First-principles data

LaPtAs [P-6m2] | vdW-DF2 | orientation-averaged ρλ product 48.25 10⁻¹⁶ Ω m² | basal-plane ρλ 49.45 10⁻¹⁶ Ω m² | ρ × λ parallel to the c axis 46.03 10⁻¹⁶ Ω m² | polycrystalline Poisson's ratio ν (Hill average) 0.363 | longitudinal sound velocity vl (polycrystalline) 3.553 km/s | aggregate shear-wave velocity VS 1.647 km/s
CdNi2Ga [#123] | DFT (PBEsol) | orientation-averaged ρλ product 8.069 10⁻¹⁶ Ω m² | basal-plane ρλ 7.668 10⁻¹⁶ Ω m² | ρ × λ parallel to the c axis 9.012 10⁻¹⁶ Ω m² | polycrystalline Poisson's ratio ν (Hill average) 0.348 | longitudinal sound velocity vl (polycrystalline) 4.779 km/s | aggregate shear-wave velocity VS 2.309 km/s
Ti2HfNi [#123] | DFT (PBEsol) | orientation-averaged ρλ product 11.53 10⁻¹⁶ Ω m² | basal-plane ρλ 11.34 10⁻¹⁶ Ω m² | ρ × λ parallel to the c axis 11.92 10⁻¹⁶ Ω m² | polycrystalline Poisson's ratio ν (Hill average) 0.305 | longitudinal sound velocity vl (polycrystalline) 4.997 km/s | aggregate shear-wave velocity VS 2.648 km/s
MgYSn2 [#139] | DFT (PBEsol) | orientation-averaged ρλ product 13.77 10⁻¹⁶ Ω m² | basal-plane ρλ 14.14 10⁻¹⁶ Ω m² | ρ × λ parallel to the c axis 13.09 10⁻¹⁶ Ω m² | polycrystalline Poisson's ratio ν (Hill average) 0.260 | longitudinal sound velocity vl (polycrystalline) 4.189 km/s | aggregate shear-wave velocity VS 2.385 km/s
ScTaP2 [R-3m] | DFT (PBEsol) | orientation-averaged ρλ product 15.50 10⁻¹⁶ Ω m² | basal-plane ρλ 13.50 10⁻¹⁶ Ω m² | ρ × λ parallel to the c axis 22.03 10⁻¹⁶ Ω m² | polycrystalline Poisson's ratio ν (Hill average) 0.257 | longitudinal sound velocity vl (polycrystalline) 5.988 km/s | aggregate shear-wave velocity VS 3.423 km/s
Ag4RhNi [#97] | r2SCAN meta-GGA | orientation-averaged ρλ product 12.05 10⁻¹⁶ Ω m² | basal-plane ρλ 15.11 10⁻¹⁶ Ω m² | ρ × λ parallel to the c axis 8.579 10⁻¹⁶ Ω m²